Calculated properties

When Y2RuF2 (I4/mmm, no. 139) is calculated with r²SCAN, the real part of the dielectric function at 633 nm is 4.6 and the imaginary part of the dielectric function at 633 nm is 11. We ran r2SCAN+rVV10 on Nb2NiSe4S2 (C2/m) and found that its real part of the dielectric function at 633 nm is 12 and its imaginary part of the dielectric function at 633 nm is 10. We ran r²SCAN on Nb5Ru6Sb (Immm) and found that its real part of the dielectric function at 633 nm is 15 and its imaginary part of the dielectric function at 633 nm is 36. When La2Au4Zn3Ge (P-4m2, no. 115) is calculated with r²SCAN, the real part of the dielectric function at 633 nm is -9.3 and the imaginary part of the dielectric function at 633 nm is 22. When RhAgZn4 (C2/m, no. 12) is calculated with r²SCAN, the real part of the dielectric function at 633 nm is -7.0 and the imaginary part of the dielectric function at 633 nm is 14. We ran r²SCAN on Ca2AgIn5 (Cmcm) and found that its real part of the dielectric function at 633 nm is -10 and its imaginary part of the dielectric function at 633 nm is 29. When La8Bi3SbTe4 (R-3m) is calculated with r2SCAN+rVV10, the real part of the dielectric function at 633 nm is 8.7 and the imaginary part of the dielectric function at 633 nm is 5.9. When CaPd12Bi3 (P4/mmm) is calculated with r²SCAN, the real part of the dielectric function at 633 nm is -3.4 and the imaginary part of the dielectric function at 633 nm is 35. When Y2Pd3Si2 (C2/m) is calculated with r²SCAN, the real part of the dielectric function at 633 nm is 0.60 and the imaginary part of the dielectric function at 633 nm is 16. When Mg4Pd15Bi (P4/mmm, no. 123) is calculated with r²SCAN, the real part of the dielectric function at 633 nm is -6.1 and the imaginary part of the dielectric function at 633 nm is 23. When La2Ga5Al3 (Ibam) is calculated with r²SCAN, the real part of the dielectric function at 633 nm is -5.9 and the imaginary part of the dielectric function at 633 nm is 28. We ran r²SCAN on CaMgCu (P21/c, no. 14) and found that its real part of the dielectric function at 633 nm is -16 and its imaginary part of the dielectric function at 633 nm is 8.6.